Computed values

Task: estimate the r2SCAN with HSE06 band edges result for Li on the Mg site (Li_Mg) in karrooite (magnesium dititanate) (remark: further charges may be stable).
Answer: unpaired electron count at charge +1 0.00, unpaired electron count at charge 0 1 and unpaired electron count at charge -1 0.00